Computed values

Q: What does rev-vdW-DF2 give for bromine [I4/mmm]?
A: The volume of the unit cell (2 atoms) is 56.67 Å³.

Q: What does r²SCAN give for HfNb4O8 [P63/mmc]?
A: The unit cell volume (26 atoms) is 314.6 Å³.

Task: estimate the r²SCAN+rVV10 result for BaLu2Se4 [Pnma].
Answer: volume of the unit cell 768.3 Å³, number of formula units Z 4 and volume per atom 27.44 Å³

Q: What does LDA give for AgAl [P-6m2]?
A: The cell volume V (2 atoms) is 31.51 Å³.

Task: estimate the GGA-PBE result for K2SrP4O12 [I-4].
Answer: unit-cell volume 599.6 Å³ and number of atoms in the cell 38

Q: What does PET-OMAD-S (machine-learned potential) give for ordered Mg1.5Cd0.5Cu [P4/mmm]?
A: The conventional cell volume (6 atoms) is 100.7 Å³.

Q: What does HSE give for YZrP2 [R-3m]?
A: The volume of the conventional unit cell (hexagonal axes, Z = 3) is 241.8 Å³ and the volume per atom is 20.15 Å³.

Q: What does revPBE+D3 give for ZnSnO2 [P4mm]?
A: The unit cell volume (Z = 1) is 66.13 Å³ and the volume per atom is 16.53 Å³.

Q: What does r²SCAN+rVV10 give for ZnRuF7 [C2/c]?
A: The conventional cell volume (72 atoms) is 959.0 Å³.

Task: estimate the r²SCAN result for BeIn2SiN4 [I-4].
Answer: unit-cell volume 182.6 Å³ and number of formula units Z 2

Q: What does r²SCAN+rVV10 give for Mn2FeB2 [Cmmm]?
A: The cell volume V is 89.94 Å³ and the number of atoms in the cell is 10.

Q: What does rVV10 give for CaMnBr4Cl2 [C2]?
A: The cell volume (16 atoms) is 451.8 Å³.